| compound | symmetry | case | functional | remark | result |
|---|---|---|---|---|---|
| Ge3N4 | P31c | neutral Ge vacancy (site 2 of 2), 28-atom cell | PBEsol | - | net spin moment of the cell 4 μB; largest spin moment on one atom 0.609 μB |
| InAl3AsSb3 | R3m | Hg substituting for In, 1 in 4 | vdW-DF2 | doubtful | net spin moment of the cell 0.000 μB; largest spin moment on one atom 0.000 μB |
| Ga2NAs | P-4m2, No. 115 | neutral Ga_As center, calculated in a cell of 32 atoms | PBE | doubtful: the moment doesn't fit the electron count, so bands are partly filled on this k-mesh | net spin moment of the cell 0.737 μB; largest spin moment on one atom 0.106 μB |
| half-Heusler NiLuSb | - | Au_Ni center, sublattice concentration 1/8 | PBEsol | doubtful | net spin moment of the cell 0.235 μB; largest spin moment on one atom 0.017 μB |
| Cs2GeCl6 | Fm-3m | neutral Cs interstitial, 36-atom cell | HSE06 | - | net spin moment of the cell 1 μB; largest spin moment on one atom 0.266 μB |
| Hf3S5Se | P3m1, No. 156 | P_S center (site 5 of 5), sublattice concentration 1/20 | vdW-DF-cx | doubtful | net spin moment of the cell 0.289 μB; largest spin moment on one atom 0.081 μB |
| MgCd2Zn3O6 | Cm | neutral Cd vacancy (site 1 of 2), 36-atom cell | PBE+D3(BJ) | - | net spin moment of the cell 1.987 μB; largest spin moment on one atom 0.296 μB |
| In2CS | P3m1, No. 156 | Ti_In center (4-fold site), 1 in every 18, with +1% equibiaxial strain parallel to (0001) in the ordered crystal's frame | WC | doubtful | net spin moment of the cell 0.926 μB |
| Zn3MgO4 | Pm, No. 6 | N_O center (site 4 of 4), x_N = 6.25% | PBE | doubtful | net spin moment of the cell 1 μB; largest spin moment on one atom 0.468 μB |
| Al3InSc2N6 | P31m, No. 157 | C_N center (next to 3 Al and 1 In), sublattice concentration 1/18 | PBE | - | net spin moment of the cell 1 μB; largest spin moment on one atom 0.526 μB |
| SnTiS3Se | P3m1, No. 156 | neutral Sn_Se center, calculated in a cell of 24 atoms | HSE06 | doubtful | net spin moment of the cell 2 μB; largest spin moment on one atom 0.645 μB |
| Al3Y2N5 | R-3m, No. 166 | neutral V_Al center (site 1 of 2), calculated in a cell of 40 atoms | PBEsol | doubtful: the moment doesn't fit the electron count, so bands are partly filled on this k-mesh | net spin moment of the cell 1.181 μB; largest spin moment on one atom 0.133 μB |
| Al4P3As | Cm | neutral As vacancy, 32-atom cell | LDA | - | net spin moment of the cell 0.943 μB; largest spin moment on one atom 0.041 μB |
| SiSSe | P3m1, No. 156 | Sb_Si center, sublattice concentration 1/9 | MS2 | doubtful | net spin moment of the cell 0.482 μB; largest spin moment on one atom 0.056 μB |
| calcite-type NaNO3 | - | Ge_N center, x_Ge = 25% | LDA | - | net spin moment of the cell 0.996 μB; largest spin moment on one atom 0.279 μB |
| CdZnSeTe | R3m | Ga substituting for Zn, 1 in 7 | r²SCAN | - | net spin moment of the cell 0.915 μB; largest spin moment on one atom 0.196 μB |
| HgTe | F-43m, No. 216 | Bi_Te center, x_Bi = 12.5% | AM05 | doubtful: the smearing may have much effect on the result | net spin moment of the cell 0.014 μB; largest spin moment on one atom 0.002 μB |
| ZnPbS2 | P6_3mc, No. 186 | neutral Pb_S center (4-fold site), calculated in a cell of 32 atoms | PBEsol0 | doubtful | net spin moment of the cell 0.500 μB; largest spin moment on one atom 0.060 μB |
| vacancy-ordered double perovskite PtRb2Cl6 | - | Ba_Rb center, sublattice concentration 1/8 | PBE | doubtful | net spin moment of the cell 0.000 μB; largest spin moment on one atom 0.000 μB |
| NaKCl2 | P4/mmm | Te substituting for Cl (next to 2 K and 4 Na), 1 in 16 | r²SCAN | - | net spin moment of the cell 0.998 μB; largest spin moment on one atom 0.475 μB |
| ZnGeN2 | R-3m, No. 166 | neutral V_Zn center, calculated in a cell of 28 atoms | r²SCAN | doubtful: the moment doesn't fit the electron count, so bands are partly filled on this k-mesh | net spin moment of the cell 1.124 μB; largest spin moment on one atom 0.067 μB |
| LaBa2SbO6 | R-3, No. 148 | F_O center, sublattice concentration 1/24 | PBE | doubtful | net spin moment of the cell 0.111 μB; largest spin moment on one atom 0.014 μB |
| willemite-II Si3N4 | - | Ga_Si center, sublattice concentration 1/12 | WC | - | net spin moment of the cell 1 μB; largest spin moment on one atom 0.037 μB |
| Mg2GeSiN4 | I-4 | neutral Mg vacancy (site 2 of 2), 40-atom cell | revTPSS | - | net spin moment of the cell 2 μB; largest spin moment on one atom 0.278 μB |
| Ga4PAs3 | R3m, No. 160 | Fe_Ga center (site 1 of 4), -0.5% biaxial strain in the (0001) plane (cubic {111}), 1 in 16 substituted | LDA | doubtful: the moment doesn't fit the electron count, so bands are partly filled on this k-mesh | net spin moment of the cell 3.454 μB; largest spin moment on one atom 2.688 μB |
| WO3 | Pm-3m | N substituting for O, 1 in 24 | SCAN | - | net spin moment of the cell 1 μB; largest spin moment on one atom 0.589 μB |
| GaN | - | neutral V_N center, calculated in a cell of 36 atoms | PBE | doubtful: the moment doesn't fit the electron count, so bands are partly filled on this k-mesh | net spin moment of the cell 0.554 μB; largest spin moment on one atom 0.038 μB |
| SnGe2SiO8 | Cmm2, No. 35 | neutral V_Ge center (site 1 of 2), calculated in a cell of 24 atoms | LDA | doubtful: the moment doesn't fit the electron count, so bands are partly filled on this k-mesh | net spin moment of the cell 3.641 μB; largest spin moment on one atom 0.638 μB |
| Si3Ge2Sn | P3m1, No. 156 | P_Ge center (next to 4 Si), 1 in every 8, with +1% equibiaxial strain parallel to (0001) in the ordered crystal's frame | HSE06 | doubtful | net spin moment of the cell 0.500 μB; largest spin moment on one atom 0.011 μB |
| βII-VLi3O4 | - | neutral v_Li center (site 1 of 2), calculated in a cell of 32 atoms | PBEsol | - | net spin moment of the cell 0.998 μB; largest spin moment on one atom 0.152 μB |
| In4Ga2PAs5 | P3m1 | Sn substituting for As (site 2 of 5), 1 in 15 | PBEsol | doubtful | net spin moment of the cell 0.097 μB; largest spin moment on one atom 0.018 μB |
| TiZrPb2O6 | Amm2, No. 38 | N_O center (next to 2 Zr), x_N = 16.7% | PW91 | - | net spin moment of the cell 0.982 μB; largest spin moment on one atom 0.681 μB |